DFT results

- orthorhombic intermetallic MoPd<sub>6</sub>Pt in Amm2, orthorhombic: r²SCAN resistivity × MFP, worst axis 23.7 ×10⁻¹⁶ Ω m², transport spin polarization 10 %
- Sc2GaAl in P4/mmm: r²SCAN resistivity × MFP, worst axis 19.8 ×10⁻¹⁶ Ω m²
- orthorhombic intermetallic YRh<sub>2</sub>Bi<sub>2</sub> in Pmmn, orthorhombic: r²SCAN resistivity × MFP, worst axis 43.9 ×10⁻¹⁶ Ω m²
- Ca4Ag3Zn in Pmm2: r²SCAN resistivity × MFP, worst axis 23.6 ×10⁻¹⁶ Ω m²
- SrCu3Ge2 in C2/m: r²SCAN resistivity × MFP, worst axis 31.3 ×10⁻¹⁶ Ω m²
- orthorhombic TaNiSi (tantalum nickel silicide) in Pnma, orthorhombic: r²SCAN resistivity × MFP, worst axis 27.3 ×10⁻¹⁶ Ω m²
- ScMnFeC2 in I-4m2: r²SCAN resistivity × MFP, worst axis 15.6 ×10⁻¹⁶ Ω m², transport spin polarization 25 %
- rhombohedral intermetallic IrPt in R-3m, rhombohedral: r²SCAN resistivity × MFP, worst axis 6.14 ×10⁻¹⁶ Ω m²
- Sr2YS3 in P-3m1: r²SCAN resistivity × MFP, worst axis 133 ×10⁻¹⁶ Ω m²
- Zr2Mn2C3 in C2/m: r²SCAN resistivity × MFP, worst axis 301 ×10⁻¹⁶ Ω m²
- tetragonal intermetallic MoPd<sub>3</sub>Pt<sub>4</sub> in I4/mmm, tetragonal: r²SCAN resistivity × MFP, worst axis 13.9 ×10⁻¹⁶ Ω m², transport spin polarization 6 %
- tetragonal Hf<sub>4</sub>N<sub>3</sub> (hafnium nitride) in I4/mmm, tetragonal: r²SCAN resistivity × MFP, worst axis 14.5 ×10⁻¹⁶ Ω m²
- Y3Co in Pnma: r²SCAN resistivity × MFP, worst axis 64.2 ×10⁻¹⁶ Ω m²
- hexagonal intermetallic Y<sub>3</sub>Mg<sub>3</sub>Rh<sub>2</sub>Ga in P-62m, hexagonal: r²SCAN resistivity × MFP, worst axis 29.8 ×10⁻¹⁶ Ω m²
- tetragonal intermetallic CrRh<sub>4</sub>IrGa<sub>2</sub> in P4/mmm, tetragonal: r²SCAN resistivity × MFP, worst axis 22.8 ×10⁻¹⁶ Ω m²
- hexagonal intermetallic BaCo<sub>2</sub>Al<sub>9</sub> in P6/mmm, hexagonal: r²SCAN resistivity × MFP, worst axis 46.5 ×10⁻¹⁶ Ω m²
- tetragonal intermetallic Ta<sub>2</sub>Pd in P4/nmm, tetragonal: r²SCAN resistivity × MFP, worst axis 14.6 ×10⁻¹⁶ Ω m²
- orthorhombic intermetallic BaMg<sub>4</sub>Al in Pmma, orthorhombic: r²SCAN resistivity × MFP, worst axis 51.1 ×10⁻¹⁶ Ω m²
- Ca3Mg7Ag2 in R-3m: r²SCAN resistivity × MFP, worst axis 17.0 ×10⁻¹⁶ Ω m²
- CoAuTe4 in C2/m: r2SCAN+rVV10 resistivity × MFP, worst axis 58.9 ×10⁻¹⁶ Ω m²
- orthorhombic La<sub>2</sub>Pt<sub>3</sub>As (lanthanum platinum arsenide) in Fmmm, orthorhombic: r²SCAN resistivity × MFP, worst axis 62.0 ×10⁻¹⁶ Ω m²
- tetragonal intermetallic Ti<sub>3</sub>Fe<sub>2</sub>In in P4/mmm, tetragonal: r²SCAN resistivity × MFP, worst axis 21.5 ×10⁻¹⁶ Ω m², transport spin polarization 73 %
- orthorhombic intermetallic Sc<sub>5</sub>MgRh<sub>6</sub> in Immm, orthorhombic: r²SCAN resistivity × MFP, worst axis 21.4 ×10⁻¹⁶ Ω m²
- Y2Ti2Si2C in I4/mmm: r²SCAN resistivity × MFP, worst axis 37.3 ×10⁻¹⁶ Ω m², transport spin polarization 55 %